First-principles data

Compound; Symmetry; Case; Method; Result
Heusler InPd2Lu; Fm-3m, No. 225; -; r2SCAN; "fraction of incident solar radiation absorbed by a flat surface 32 %; plasmonic quality factor −ε1/ε2 at 633 nm 1.63; reflectivity R(λ = 633 nm) 74 %; visible light transmittance of a film 10 nm thick 56 %"
Cd2Ca2Sr; P4/mbm, No. 127; -; r2SCAN; "fraction of incident solar radiation absorbed by a flat surface 25 %; plasmonic quality factor −ε1/ε2 at 633 nm 1.79; reflectivity R(λ = 633 nm) 77 %; visible light transmittance of a film 10 nm thick 53 %"
Ba2Zn3Se; R-3m; -; r²SCAN+rVV10; "fraction of incident solar radiation absorbed by a flat surface 50 %; plasmonic quality factor −ε1/ε2 at 633 nm 0.04; reflectivity R(λ = 633 nm) 46 %"
CuSrSi; P2_13, No. 198; -; r2SCAN; "fraction of incident solar radiation absorbed by a flat surface 49 %; plasmonic quality factor −ε1/ε2 at 555 nm 0.00; reflectivity R(λ = 555 nm) 52 %; visible light transmittance of a film 10 nm thick 25 %; difference in %R between polarizations (λ = 555 nm) 0 points; second-largest principal plasma energy ħω_p as a fraction of the largest 1"
BaNiSi; Pnma; -; r²SCAN+rVV10; "fraction of incident solar radiation absorbed by a flat surface 52 %; plasmonic quality factor −ε1/ε2 at 633 nm 0.00; reflectivity R(λ = 633 nm) 45 %; visible light transmittance of a film 10 nm thick 43 %; difference in %R between polarizations (λ = 633 nm) 27 points"
Ga3Mg5; P-31m, No. 162; -; r2SCAN; "fraction of incident solar radiation absorbed by a flat surface 16 %; plasmonic quality factor −ε1/ε2 at 633 nm 1.56; reflectivity R(λ = 633 nm) 83 %; visible light transmittance of a film 10 nm thick 17 %; difference in %R between polarizations (λ = 633 nm) 6 points; second-largest principal plasma energy ħω_p as a fraction of the largest 0.87"
Zr4Si3Sb5; P-4m2, No. 115; -; r²SCAN+rVV10; "fraction of incident solar radiation absorbed by a flat surface 49 %; plasmonic quality factor −ε1/ε2 at 633 nm 0.00; reflectivity R(λ = 633 nm) 49 %"
half-Heusler CuMgSb; -; -; r2SCAN; "fraction of incident solar radiation absorbed by a flat surface 57 %; plasmonic quality factor −ε1/ε2 at 250 nm 0.84; reflectivity R(λ = 250 nm) 61 %; visible light transmittance of a film 10 nm thick 24 %"
SnIn6Sc2C; R-3m, No. 166; -; r2SCAN; "fraction of incident solar radiation absorbed by a flat surface 18 %; plasmonic quality factor −ε1/ε2 at 532 nm 1.99; reflectivity R(λ = 532 nm) 85 %; visible light transmittance of a film 10 nm thick 12 %; difference in %R between polarizations (λ = 532 nm) 4 points"
GaYGe; I4_1md, No. 109; -; r²SCAN+rVV10; "fraction of incident solar radiation absorbed by a flat surface 43 %; plasmonic quality factor −ε1/ε2 at 555 nm 0.10; reflectivity R(λ = 555 nm) 53 %; visible light transmittance of a film 10 nm thick 25 %; difference in %R between polarizations (λ = 555 nm) 11 points; second-largest principal plasma energy ħω_p as a fraction of the largest 0.97"
CaAuZn; Pnma; -; r²SCAN+rVV10; "fraction of incident solar radiation absorbed by a flat surface 32 %; plasmonic quality factor −ε1/ε2 at 633 nm 0.22; reflectivity R(λ = 633 nm) 53 %; visible light transmittance of a film 10 nm thick 27 %; difference in %R between polarizations (λ = 633 nm) 7 points"
B2 HgLi; -; -; r²SCAN+rVV10; "fraction of incident solar radiation absorbed by a flat surface 19 %; plasmonic quality factor −ε1/ε2 at 532 nm 1.21; reflectivity R(λ = 532 nm) 75 %; visible light transmittance of a film 10 nm thick 23 %; difference in %R between polarizations (λ = 532 nm) 0 points; second-largest principal plasma energy ħω_p as a fraction of the largest 1"
AcBiTe; P21/m; wavelength: 633, thickness: 10; r2SCAN; "fraction of incident solar radiation absorbed by a flat surface 51 %; visible light transmittance of a film 10 nm thick 67 %; spectral bandwidth of optical hyperbolicity 1.08 eV; difference in %R between polarizations (λ = 633 nm) 15 points"
ScRu3C; Pm-3m; -; r2SCAN; "fraction of incident solar radiation absorbed by a flat surface 49 %; plasmonic quality factor −ε1/ε2 at 450 nm 0.00; reflectivity R(λ = 450 nm) 57 %; difference in %R between polarizations (λ = 450 nm) 0 points"
TiBF; P-3m1, No. 164; -; r²SCAN+rVV10; "fraction of incident solar radiation absorbed by a flat surface 51 %; plasmonic quality factor −ε1/ε2 at 633 nm 0.00; reflectivity R(λ = 633 nm) 36 %; difference in %R between polarizations (λ = 633 nm) 11 points"